| Compound | Symmetry | System | Functional | Remark | Result |
|---|---|---|---|---|---|
| CdI2 | R-3m | - | r²SCAN+rVV10 | - | electron mass (in the ab plane) 0.45 m_e; electron mass (along c) 1.8 m_e |
| 2H-tungsten ditelluride | - | hole carriers | r²SCAN + spin-orbit coupling | The undoped crystal's own electrons and holes change the coefficient by 10 μV/K or more up to 10¹⁹ per cm³ at 900 K, and the second set's often at heavier doping and lower temperature too. Those values hang on the gap, and on giving electrons and holes the same relaxation time. r2SCAN usually makes a gap too narrow. HSE06 gives these bands a gap of 0.98 eV | Seebeck coefficient at 900 K (doping 1e+18 per cm³) 42 μV/K; Seebeck coefficient at 900 K (doping 1e+19 per cm³) 405 μV/K; Seebeck coefficient at 900 K (doping 1e+20 per cm³) 259 μV/K; Seebeck coefficient at 900 K (doping 1e+21 per cm³) 105 μV/K |
| Ir3RhZn2S8 | P-43m, cubic | - | r2SCAN | - | shear modulus 54 GPa; Young's modulus 140 GPa |
| Sr(H2PO2)2 | C2/c | at 300 K | r²SCAN+rVV10 | - | frequency below which heat is carried in 100 nm grains (50%) 60 cm-1; frequency below which heat is carried in 100 nm grains (90%) 146 cm-1 |